Computed values

Within MS2, Ag₂PdO₂ (Immm) is found to have a heat of formation of -0.23 eV per atom.
Within r2SCAN meta-GGA, SrAg₂O₂ (I4₁/amd) (remark: without LO-TO splitting) is found to have a highest phonon wavenumber at q = 0 (without LO–TO splitting) of 538 1/cm.
The (100) surface of Sc2Zn (I4/mmm) (8.1 Å film) was studied in HSE06 hybrid DFT, where its D(E) averaged from about 0.2 eV below to about 0.2 eV above E_F equals 0.707 states/eV per atom.
Al₂PuCmO₆ (Cm) was studied in r2SCAN+U, where its m(Pu) equals -4.47 μB and its Cm magnetic moment equals 6.45 μB.
MoCr₄Al (F4̄3m) was studied in r2SCAN meta-GGA, where its imaginary dielectric function ε_2 (interband only) at 0.5 eV equals 32, its imaginary dielectric function ε_2 (interband only) at 0.75 eV equals 20, its imaginary dielectric function ε_2 (interband only) at 1 eV equals 25, its imaginary dielectric function ε_2 (interband only) at 1.25 eV equals 40, its imaginary dielectric function ε_2 (interband only) at 1.5 eV equals 61 and its imaginary dielectric function ε_2 (interband only) at 2 eV equals 35.
Within DD-RSH-CAM, Al₂Si₂O₇ (C2/c) is found to have a computed E_gap of 9.69 eV.
Cs₆TeSO₈F₂ (F4̄3m) (-1.5% biaxial strain in the (111) plane) was studied in HSE06 hybrid DFT, where its atomic volume equals 24.8 Å³/atom.
Cs₃PmAc₂Se₆ (C2/m) was studied in r2SCAN+rVV10 shifted to the HSE06 gap, where its refractive index at 589 nm normal to the ab plane equals 2.26, its refractive index along the b axis at 589 nm equals 2.36 and its refractive index along the a axis at 589 nm equals 2.36.
Li6Ni2O7 (P-1) was studied in r2SCAN+U, where its magnetic moment equals 0.00 μB/atom.
Within r2SCAN+rVV10 shifted to the HSE06 gap, C₁₂H₈Ag₂FeN₈ (C2/c) is found to have a 589 nm index of refraction with vibration direction nearly normal to (001) of 1.91, a refractive index along the b axis at 589 nm of 2.03 and a refractive index n at 8° from [100] (λ = 589 nm) of 2.06.
La₂MgInN (P4/mmm) was studied in r2SCAN meta-GGA, where its N-site V_zz equals 4.39 ×10²¹ V/m², its η of the EFG at N equals 0.00, its magnitude of C_Q(N) equals 2.17 MHz and its position of the highest-frequency peak in the nitrogen NQR spectrum equals 1.63 MHz.
Within rev-vdW-DF2, As substituting for S (next to 1 Mo and 2 Re) in NbMo2ReS8 (Pmm2) (1 in 16) is found to have a D(E) averaged from about 0.4 eV below to about 0.4 eV above E_F of 0.287 states/eV per atom.
Within r2SCAN meta-GGA, the 99Ru Mössbauer spectrum of ScRu₅Ga₆ (Immm) is found to have an average isomer shift relative to Ru metal of -0.61 mm/s.
Within r2SCAN meta-GGA, terbium(III) sulfide (Pnma) is found to have a 5d orbital population per Tb atom (occupied states) of 1.8, a 3p orbital population per S atom (occupied states) of 4.7 and a centre of gravity of the occupied S 3p states with respect to the top of the valence band of -2.32 eV.
Within r2SCAN meta-GGA, LiCuTe (110) (F4̄3m) is found to have a surface ionization potential of 4.17 eV.
amorphous FeCoTa (atomic ratio Fe:Co:Ta = 51:29:20) was studied in r2SCAN meta-GGA (remark: a learned potential made the glass), where its ρ equals 10.62 g/cc, its average coordination number Z equals 12.7, its mean bond length ⟨d⟩ equals 2.639 Å and its energy of formation from the elements equals 0.0736 eV per atom.
Within r2SCAN meta-GGA, gadolinium oxyorthosilicate (C2/c) (at 300 K) is found to have a frequency below which phonons contribute 50% of κ_L of 45 1/cm and a frequency below which phonons contribute 90% of κ_L of 141 1/cm.
Rb2CaI2Br2 (I4/mmm) was studied in HSE06 hybrid DFT, where its computed E_gap equals 4.98 eV.
Within r2SCAN+rVV10 shifted to the HSE06 gap, (H₃O)In(HPO₃)₂ (P6₃mc) is found to have a long-wavelength limit of the optical refractive index n_∞ of 1.60, an ε_inf of 2.56, a RI at 589 nm of 1.61, a long-wavelength birefringence of 0.042, a birefringence value (Δn) at λ = 589 nm of 0.042 and an Abbe coefficient of 65.
Within r2SCAN+U, Sr₃CaMn₂O₈ (P4mm) is found to have a u_rms of O along c at 298 K of 0.085 Å and a u_rms of O perpendicular to c at 298 K of 0.087 Å.
Within DFT (PBEsol), Sr₂Pb (010) (Pnma) (10.9 Å film) is found to have a surface energy of 0.61 J m-2.
Experimentally, GaN (Fm-3m) has a bulk modulus of 208 GPa (NaCl type, high-pressure phase, equation-of-state fit, high-pressure X-ray diffraction). Experimentally, GaN (P63mc) has a pressure slope of the gap of 42 meV/GPa (direct). Within r2SCAN meta-GGA, B1 gallium nitride is found to have a band gap pressure coefficient of 28.0 meV/GPa, a computed volume deformation potential of the band gap a_V of -6.83 eV, a computed logarithmic volume derivative of the minimum direct bandgap of -13.3 eV and a bulk modulus of 244 GPa.
NbV₂Rh₃ (P4/mmm) was studied in r2SCAN meta-GGA, where its 4d orbital population per Nb atom (occupied states) equals 4.1, its normalized first moment of the occupied Nb 4d projected density of states about E_F equals -2.42 eV, its 3d orbital population per V atom (occupied states) equals 3.8, its normalized first moment of the occupied V 3d projected density of states about E_F equals -2.30 eV, its 4d orbital population per Rh atom (occupied states) equals 8.2 and its normalized first moment of the occupied Rh 4d projected density of states about E_F equals -3.28 eV.
Within r2SCAN meta-GGA, V₄C₃As (P6₃/mmc) is found to have an imaginary dielectric function ε_2 (interband only) at 3 eV of 13 and an imaginary dielectric function ε_2 (interband only) at 5 eV of 13.
ordered Ge₀.₂₅Si₀.₇₅O₂ (P3₂21) (at 600 K) was studied in r2SCAN meta-GGA, where its lattice heat conductivity equals 2.7 W/m-K, its isotopically pure κ_ph equals 2.7 W/m-K, its lattice thermal conductivity including grain-boundary scattering (100 nm grains) equals 2.3 W/m-K, its lattice contribution to the thermal diffusivity equals 0.97 mm²/s, its volumetric heat capacity at constant volume equals 2.73 MJ/(m³ K) and its specific-heat-weighted anharmonic phonon linewidth in percent of frequency equals 4.1.
Within DFT (PBEsol), MgHfCu₂Ga₂ (P3̄m1) is found to have a K_0 of 92 GPa.
Within DFT-LDA, the (110) surface of Pb3Sn3SeTe5 (P2/m) (7.7 Å film) is found to have a surface ionization potential of 4.98 eV.
La₃Zn₈ (Immm) was studied in r2SCAN meta-GGA, where its La 5d projected DOS at the Fermi level (states/eV per La atom) equals 1.56, its La 4f projected DOS at the Fermi level (states/eV per La atom) equals 0.13 and its Zn 3d projected DOS at the Fermi level (states/eV per Zn atom) equals 0.012.
MgPaPuO6 (P-31c) was studied in r2SCAN shifted to the HSE06 gap, where its optical absorption edge at 1 μm⁻¹ (direct transitions only) equals 2.85 eV, its computed blueshift of the absorption onset from the bandgap equals 0.19 eV, its optical absorption edge at 10 μm⁻¹ (direct transitions only) equals 4.77 eV, its direct optical absorption coefficient α at λ = 589 nm equals 0.00 per μm and its theoretical maximum power conversion efficiency of a 0.5 μm thick solar cell from direct absorption equals 4.2 %.
ScHf₂N₂ (Immm) was studied in r2SCAN meta-GGA, where its K_0 equals 178 GPa.
La₆Co₂In (Immm) was studied in r2SCAN meta-GGA, where its computed E_gap equals 0.00 eV.
Within r2SCAN meta-GGA, Sc₂FePd₉ (P4/mmm) is found to have an electronic DOS at the Fermi energy of 0.62 per eV per atom.